First-principles data

When MgCoGeO₄ (Imma, #74) is calculated with r2SCAN+U, the V_zz at the Mg nucleus is -0.84 ×10²¹ V/m², the η of the EFG at Mg is 0.09, the magnitude of C_Q(Mg) is 4.02 MHz, the highest Mg NQR frequency is 1.20 MHz, the V_zz at the Co nucleus is -12.0 ×10²¹ V/m² and the η of the EFG at Co is 0.38.

When a RhSi(100)/ZnF₂(100) stack is calculated with r2SCAN+rVV10, the shortest interfacial contact distance is 1.69 Å and the interfacial dipole is -1.31 eV.

We ran optB86b-vdW on Bi₂Ge₃Se₆ (R3̄m, #166) (non-spin-polarized) and found that its density is 6.61 g/cm^3.

When TiO (P1, #1) is calculated with r2SCAN+U, the effective mass of electrons at an angle of 19° to [011] is 0.81 m_e, the effective mass of electrons at an angle of 10° to [011̄] is 2.2 m_e and the effective electron mass at 19° to the a* axis is 3.5 m_e.

When SnBi₃Sb₆ (R3m, #160) is calculated with r2SCAN, from the Fermi surface, the average plasma frequency is 2.93 eV.

When mu-Mo₆Fe₇ is calculated with DFT-PBEsol, the heat of formation is -0.04 eV/atom.

When VPdPtAu (P4mm, #99) is calculated with DFT (r2SCAN), the net spin moment is 0.00 μ_B/atom.

When Mg₃Sn₄ (R3̄m, #166) is calculated with DFT (r2SCAN), the lightness in the CIE L*a*b* color space is 93, the CIE 1976 a* coordinate is -3, the yellowness (b*) is 22 and the CIE 1976 a,b chroma is 23.

We ran r2SCAN + SOC on pyrite-type NiP₂ (remark: The undoped crystal's own electrons and holes change the coefficient by 10 μV/K or more up to 10²⁰ per cm³ at 300 K, up to 10²⁰ at 600 K and up to 10²¹ at 900 K, and the second set's often at heavier doping and lower temperature too. Those values hang on the overlap, and on giving electrons and holes the same relaxation time. r2SCAN can close a real gap. HSE06 gives these bands no gap) and found that its S_undoped(300 K) is 86 μV K⁻¹, its S_undoped(600 K) is 100 μV K⁻¹ and its S_undoped(900 K) is 101 μV K⁻¹.

When Sc₂SeS (R3m, #160) is calculated with DFT (r2SCAN), the heat of formation is -2.01 eV/atom.

When Sc₆Ge₂BiTe₃ (C2/m, #12) is calculated with DFT (r2SCAN), the stiffness coefficient c11 is 139 GPa, the stiffness coefficient c12 is 29.4 GPa, the stiffness coefficient c13 is 34.1 GPa, the stiffness coefficient c22 is 127 GPa, the stiffness coefficient c23 is 54.1 GPa and the stiffness coefficient c33 is 120 GPa.

We ran DFT (r2SCAN) on ScPd₄Au₄ (I4/mmm, #139) (remark: metallic, and in good metals electrons carry most of the heat) and found that its B/G is 3.14, its longitudinal speed of sound is 4.02 km/s, its v_t is 1.90 km/s, its Debye velocity is 2.14 km/s, its T_D is 251 K and its minimum lattice thermal conductivity κ_min is 0.68 W/mK.